Simulation summary

triphylite (LiFePO4), ion: Li, by: vacancy | the learned potential PET-OMat (on structures that it relaxed and DFT didn't) | migration barrier for Li by vacancies, by a learned potential: 0.29 eV